LiVAsO5 (Pnma)
functional: SevenNet-0 (machine-learned potential)
unit cell volume: 381.4 Å³
number of formula units Z: 4

Ru2TiSi (Fm-3m)
functional: r²SCAN
unit cell volume (Z = 4): 211.7 Å³